compound, theory, highest lattice vibrational frequency [1/cm], mean vibrational frequency [1/cm], TD derived from the average phonon frequency [K], largest phonon band gap [1/cm], ZPE [meV/atom], isochoric specific heat capacity (298 K) [J/(g K)]
L12 Rh3V, r2SCAN, 286, 178, 342, 0, 33.1, 0.260